compound; symmetry; system; method; result
Zr2NiGa3; R-3m; on the lattice of Zr2AuGa3; GGA-PBEsol; electronic density of states near the Fermi level (within about 0.2 eV) 0.943 states/eV per atom
BaCu2Ga2; P4/nmm, No. 129; -; r2SCAN-L; electronic density of states near the Fermi level (within about 0.2 eV) 0.639 states/eV per atom
PtB; R-3m, No. 166; -; DFT-LDA; "electronic density of states near the Fermi level (within about 0.2 eV) 0.160 states/eV per atom; average Fermi velocity 3.857 10⁵ m/s"
BaRhAs2; R-3m, No. 166; -; HSE; "electronic density of states near the Fermi level (within about 0.2 eV) 0.315 states/eV per atom; average Fermi velocity 5.974 10⁵ m/s"
MgZrPdAg; F-43m; -; optB86b-vdW; "electronic density of states near the Fermi level (within about 0.2 eV) 0.797 states/eV per atom; average Fermi velocity 3.942 10⁵ m/s"
WPd2; Immm, No. 71; -; r2SCAN+D3(BJ); "electronic density of states near the Fermi level (within about 0.2 eV) 0.528 states/eV per atom; average Fermi velocity 5.305 10⁵ m/s"
LaAu2Ag2; I4/mmm, No. 139; -; PBEsol+SOC; electronic density of states near the Fermi level (within about 0.2 eV) 0.439 states/eV per atom
WMoSi2; Imm2; -; HSE; "electronic density of states near the Fermi level (within about 0.2 eV) 0.294 states/eV per atom; average Fermi velocity 5.240 10⁵ m/s"
Ti2Nb2CN3; P4mm, No. 99; (1 1 0) surface plane, 10.8 Å film; N12; electronic density of states near the Fermi level (within about 0.2 eV) 0.422 states/eV per atom
TiAl3-type Pd3In; I4/mmm; +2% biaxial strain in the (110) plane, other dimensions held; r²SCAN; "electronic density of states near the Fermi level (within about 0.2 eV) 0.385 states/eV per atom; average Fermi velocity 6.910 10⁵ m/s; strain energy per atom 13.21 meV atom⁻¹; average in-plane normal stress (+ tensile, − compressive) 6.247 GPa"
WCu4Al3; P4/mmm, No. 123; (1 1 0) surface plane, 5.8 Å film; HSE; electronic density of states near the Fermi level (within about 0.2 eV) 0.263 states/eV per atom
Zn4CdS3Se2; I4mm, No. 107; -; optB88-vdW; electronic density of states near the Fermi level (within about 0.2 eV) 0.114 states/eV per atom
CaCdMgSi2; I-4m2, No. 119; -; MS-PBEl; electronic density of states near the Fermi level (within about 0.2 eV) 0.291 states/eV per atom
Hf2Ta3N4; P-3m1, No. 164; on the lattice of Hf2Zr3N4; HSE; electronic density of states near the Fermi level (within about 0.2 eV) 0.284 states/eV per atom
HfFePd6; P4/mmm; -0.8% biaxial strain in the (001) plane; r2SCAN+rVV10; "electronic density of states near the Fermi level (within about 0.2 eV) 0.364 states/eV per atom; spin polarisation near the Fermi level -15.51 %; largest on-site spin moment 3.669 μB; orbital magnetic moment of the most magnetic element 0.051 μB; strain energy per atom 1.522 meV atom⁻¹; average in-plane normal stress (+ tensile, − compressive) -2.033 GPa"
ScTiCu4SiAl; P4/mmm, No. 123; -; r²SCAN; electronic density of states near the Fermi level (within about 0.2 eV) 0.331 states/eV per atom